DFT results

Mg6SSe3Te2 (P3m1) by PET-OMat-S+D3(BJ) (machine-learned potential) => cell volume V 328.9 Å³, number of formula units Z 1, volume per atom 27.41 Å³
CuLaMg (P4/nmm) by optB88-vdW => cell volume V (Z = 2) 141.6 Å³, volume per atom 23.59 Å³
rock salt tin telluride by SCAN+rVV10 => cell volume V 250.4 Å³, number of atoms in the cell 8, volume per atom 31.30 Å³
Cs2Ca2SbAs (P4mm) by LDA => cell volume V 222.9 Å³, number of atoms in the cell 6, volume per atom 37.15 Å³
MoOS3W (Imm2) by r²SCAN => cell volume V (Z = 4) 400.5 Å³
Ir2MgSr2 (C2/c) by r²SCAN => cell volume V 486.0 Å³, number of formula units Z 4, volume per atom 24.30 Å³
In2NSc4 (I4/mmm) by PBEsol => cell volume V (Z = 2) 280.7 Å³
N3Sn (R-3m) by LDA => cell volume V (hexagonal axes, Z = 6) 254.9 Å³
CsGaS2 (C2) by r²SCAN => cell volume V (Z = 8) 891.2 Å³
BrCsI5PbRb (Imm2) by PBEsol => cell volume V 752.5 Å³, number of formula units Z 2, volume per atom 41.81 Å³
HfZr2Pt4Sb4 (I-42m) by HSE06 => cell volume V 501.4 Å³, number of formula units Z 2
Ca2O8Sn3 (C2/m) by SevenNet-l3i5 (machine-learned potential) => cell volume V 374.1 Å³, number of atoms in the cell 26
MgTa2Pd9 (I4/mmm) by r²SCAN => cell volume V 367.0 Å³, number of formula units Z 2
F2Gd2MgNa2O12Si4 (P21/c) by r²SCAN => cell volume V (46 atoms) 556.1 Å³
FeZn7 (Fm-3m) by r²SCAN (remark: doubtful) => cell volume V (Z = 4) 436.1 Å³
HfIn6Ti5 (Immm) by PBEsol => cell volume V (Z = 2) 452.0 Å³